{"compound": "cubic HfFe", "space_group": "Pm3̄m, #221", "method": "DFT-r2SCAN", "remark": "The state that began with all its spins parallel has lost its moments, and lies 14 meV per spin above this order in r2SCAN, which is far less than parallel spins do in the model. So its spins don't follow the model, and none of these values can be relied on", "lowest magnon propagation speed [km s⁻¹]": 38}